Computed values

At the r²SCAN+rVV10 level, Sc2ZrSb3 (space group I4/mmm, no. 139) shows a volume of 24.9 Å³ per atom.

According to revTPSS, rock-salt chromium monocarbide ((110) biaxial strain, ε = +0.8%) has a density of states within about 0.2 eV of the Fermi level of 0.784 states/eV per atom, a mean Fermi velocity of 2.442 10⁵ m/s, a spin polarisation near the Fermi level of 62.17 % and a largest spin moment on one atom of 1.839 μB.

According to PET-OMat-S (machine-learned potential), Co5NiCu4 (space group P3m1) has an energy of formation of 0.08 eV per atom.

According to r²SCAN+SOC, negative charge carriers (e⁻) in ScRhF6 (space group R-3, no. 148) has a Seebeck coefficient at 300 K (doping 1e+18 per cm³) of -752 μV/K, a Seebeck coefficient at 300 K (doping 1e+19 per cm³) of -554 μV/K, a Seebeck coefficient at 300 K (doping 1e+20 per cm³) of -356 μV/K and a Seebeck coefficient at 300 K (doping 1e+21 per cm³) of -158 μV/K.